Calculated properties

| crystal | symmetry | method | remark | result |
|---|---|---|---|---|
| Sc2Cr2Ge2C | C2/m | r2SCAN meta-GGA | - | total spin moment 0.00 μB/formula unit |
| Rh3TlB2 | R3m | r²SCAN+rVV10 | - | magnetic moment per formula unit 0.00 μB |
| Ni3Ge2 | P63/mcm | r2SCAN meta-GGA | - | total spin moment per formula unit 0.00 μB |
| ZrVN2 | Pmma | r2SCAN meta-GGA | another spin order may be lower | total magnetization per formula unit 1.23 Bohr magnetons |